Simulation summary

crystal & symmetry & case & theory & result \\
\hline
Ca2ZrO4 & Pbam & neutral Ca vacancy, Ca-rich & r²SCAN & unrelaxed formation energy 10.96 eV \\
MnAl2Sb2Te & P3m1 & - & r2SCAN+rVV10 & density 4.47 g/cm³; energy above competing phases 31 meV/atom; cohesive energy 3.49 eV/atom \\